Calculated properties

At the DFT (r2SCAN) level, Hf₂PbN (P6₃/mmc, hexagonal) shows a softest optical mode frequency at q = 0 (negative if unstable) of 43.15 cm^-1.
According to DFT-PBEsol, K₂SnMg₂Te₄ (C2/m, monoclinic) has a softest optical mode frequency at q = 0 (negative if unstable) of 37.55 cm^-1, an average electronic part of the relative permittivity of 7.491 and a long-wavelength refractive index n_∞ averaged over polarisation directions of 2.737.
According to PET-MAD-S 1.6 (machine-learned potential), Hg2Mg2S3Se (Pmm2) (on the lattice of Cd2Mg2S3Se) has a softest optical mode frequency at q = 0 (negative if unstable) of 24.68 cm^-1.
At the MACE-MPA-0 (machine-learned potential) level, CrIr3 (Pm-3m) (+2% uniaxial strain along [111]) shows a softest optical mode frequency at q = 0 (negative if unstable) of 105.8 cm^-1.
At the MACE-MPA-0 (machine-learned potential) level, SnGe₇ (P-4m2, tetragonal) shows a softest optical mode frequency at q = 0 (negative if unstable) of 56.08 cm^-1.
According to rVV10, CdPb2Br6 (R-3m) has a softest optical mode frequency at q = 0 (negative if unstable) of 16.35 cm^-1.
At the DFT-PBEsol level, LaRuNiP₂ (I-4m2, tetragonal) shows a softest optical mode frequency at q = 0 (negative if unstable) of 99.23 cm^-1, an e-ph resistivity at 300 K (I ∥ ab) of 104.1 μΩ cm, a phonon-limited resistivity along the c axis at 300 K of 177.2 μΩ cm, a λ of 0.882 and a conduction-electron mean free path at 300 K of 1.642 nm.
At the HSE06+D3(BJ) level, HfSn₃SSe₇ (P3m1, trigonal) shows a softest optical mode frequency at q = 0 (negative if unstable) of 18.62 cm^-1.
At the hybrid DFT (HSE06) level, K₂Sn₂PSb (P3m1, trigonal) shows a softest optical mode frequency at q = 0 (negative if unstable) of 35.37 cm^-1.
At the DFT-PBEsol level, SrAu₅ (F-43m, cubic) shows a softest optical mode frequency at q = 0 (negative if unstable) of 39.04 cm^-1.
At the DFT-PBEsol level, MgHg3S2Te2 (Amm2) shows a softest optical mode frequency at q = 0 (negative if unstable) of 13.60 cm^-1.
At the DFT-PBEsol level, KTlO (C2/m) shows a softest optical mode frequency at q = 0 (negative if unstable) of 51.03 cm^-1, an average electronic part of the relative permittivity of 5.186 and a long-wavelength refractive index n_∞ averaged over polarisation directions of 2.277.
According to DFT (LDA), SrLiBi (P6₃/mmc, hexagonal) has a softest optical mode frequency at q = 0 (negative if unstable) of 49.61 cm^-1.
At the DFT (r2SCAN) level, Ca₆Se₃S₂ (C2/m, monoclinic) shows a softest optical mode frequency at q = 0 (negative if unstable) of 110.3 cm^-1.
According to PET-OMat-S (machine-learned potential), Pd8Zn2Sb (C2/m) has a softest optical mode frequency at q = 0 (negative if unstable) of 61.52 cm^-1.
According to DFT (r2SCAN), HfAuIn (F-43m, cubic) has a softest optical mode frequency at q = 0 (negative if unstable) of 138.2 cm^-1, an orientation-averaged phonon thermal conductivity at 300 K of 13.33 W m⁻¹ K⁻¹ and a mean κ_lat of the monoisotopic crystal at T = 300 K of 13.39 W m⁻¹ K⁻¹.